At the r2SCAN+U level, Ga₂VMoO₆ in #15 (calculated at 600 K) shows an intragrain lattice thermal conductivity along a for a grain size of 100 nm of 4.7 W/m-K, a single-grain lattice thermal conductivity κ_l (b axis, 100 nm grain) of 3.8 W/m-K and a lattice thermal conductivity along the c axis within a single 100 nm grain of 4.6 W/m-K.
According to r2SCAN, La₂MgRuO₆ in #148 (calculated at 300 K) has an intragrain lattice thermal conductivity along a for a grain size of 100 nm of 2.1 W/m-K, a single-grain lattice thermal conductivity κ_l (b axis, 100 nm grain) of 2.1 W/m-K and a lattice thermal conductivity along the c axis within a single 100 nm grain of 2.6 W/m-K.
At the r2SCAN+U level, CoP2O6 in C2/c (at 300 K) shows an intragrain lattice thermal conductivity along a for a grain size of 100 nm of 2.7 W/m-K, a single-grain lattice thermal conductivity κ_l (b axis, 100 nm grain) of 2.6 W/m-K and a lattice thermal conductivity along the c axis within a single 100 nm grain of 7.7 W/m-K.
At the r2SCAN level, Na₃Mg₂P₅O₁₆ in #13 (calculated at 300 K) shows an intragrain lattice thermal conductivity along a for a grain size of 100 nm of 1.5 W/m-K, a single-grain lattice thermal conductivity κ_l (b axis, 100 nm grain) of 1.5 W/m-K and a lattice thermal conductivity along the c axis within a single 100 nm grain of 1.4 W/m-K.
At the r2SCAN+rVV10 level, Ca₃SnSe₄ in #123 (calculated at 300 K) shows an intragrain lattice thermal conductivity along a for a grain size of 100 nm of 4.4 W/m-K, a single-grain lattice thermal conductivity κ_l (b axis, 100 nm grain) of 4.4 W/m-K and a lattice thermal conductivity along the c axis within a single 100 nm grain of 1.8 W/m-K.
According to r2SCAN+rVV10, hexagonal ZnIn2S4 in P-3m1 (at 300 K) has an intragrain lattice thermal conductivity along a for a grain size of 100 nm of 4.0 W/m-K, a single-grain lattice thermal conductivity κ_l (b axis, 100 nm grain) of 4.0 W/m-K and a lattice thermal conductivity along the c axis within a single 100 nm grain of 0.41 W/m-K.
At the r2SCAN level, SrZrTeO6 in P312 (at 300 K) shows an intragrain lattice thermal conductivity along a for a grain size of 100 nm of 4.3 W/m-K, a single-grain lattice thermal conductivity κ_l (b axis, 100 nm grain) of 4.3 W/m-K and a lattice thermal conductivity along the c axis within a single 100 nm grain of 2.5 W/m-K.
At the r2SCAN+rVV10 level, Ga₂Se₂S in #44 (calculated at 600 K) shows an intragrain lattice thermal conductivity along a for a grain size of 100 nm of 5.2 W/m-K, a single-grain lattice thermal conductivity κ_l (b axis, 100 nm grain) of 2.3 W/m-K and a lattice thermal conductivity along the c axis within a single 100 nm grain of 2.1 W/m-K.